- In$_{0.875}$Al$_{0.125}$P–In$_{0.0625}$Ga$_{0.9375}$P$_{0.25}$Sb$_{0.75}$ heterointerface, strained to InP (001): HSE06+SOC conduction band offset of In$_{0.0625}$Ga$_{0.9375}$P$_{0.25}$Sb$_{0.75}$ with respect to In$_{0.875}$Al$_{0.125}$P 0.213 eV, valence band offset of In$_{0.875}$Al$_{0.125}$P with respect to In$_{0.0625}$Ga$_{0.9375}$P$_{0.25}$Sb$_{0.75}$ -1.027 eV, calculated bandgap of In$_{0.875}$Al$_{0.125}$P 1.573 eV, calculated bandgap of In$_{0.0625}$Ga$_{0.9375}$P$_{0.25}$Sb$_{0.75}$ 0.758 eV